First-principles data

Task: estimate the r2SCAN result for Ag2GeMnS4 in I-42m.
Answer: AFM–PM transition temperature TN 14 K, magnetic transition temperature (MFA) 31 K, Curie-Weiss temperature θCW -47 K, magnon band width 4.1 meV and spin-wave velocity along the fastest direction 3.4 km s⁻¹

Task: estimate the EAM (force field) result for FeAu3 in I4/mmm.
Answer: lowest optical phonon frequency at Γ (imaginary shown as negative) 89.12 cm^-1